Calculated properties

At the HSE06 hybrid DFT level, TaSnSe2 [P-6m2] shows a cell volume V of 93.59 Å³, a number of formula units Z of 1 and a volume per atom of 23.40 Å³.
According to DFT (PBEsol), Mg6CuAg [I4/mmm] has a volume of the conventional unit cell of 309.5 Å³ and a number of atoms in the cell of 16.
According to revTPSS, fcc cobalt has a volume of the conventional unit cell of 41.88 Å³, a number of atoms in the cell of 4 and a volume per atom of 10.47 Å³.
According to r2SCAN meta-GGA, ScMnSi2 [Pbam] has a unit cell volume of 712.8 Å³, a number of formula units Z of 12 and a volume per atom of 14.85 Å³.
At the r2SCAN meta-GGA level, HfZrMn4 [R3m] shows a cell volume V (hexagonal axes) of 290.0 Å³ and a number of formula units Z of 3.
According to r2SCAN+rVV10, YCuW2O8 [P-1] has a cell volume of 151.6 Å³ and a number of atoms in the cell of 12.
At the r2SCAN meta-GGA level, HfVNb2N2 [Amm2] shows a unit-cell volume of 159.3 Å³, a number of formula units Z of 2 and a volume per atom of 13.28 Å³.
According to r2SCAN meta-GGA, AuZnAl [F-43m] has a cell volume of 217.2 Å³, a number of atoms in the cell of 12 and a volume per atom of 18.10 Å³.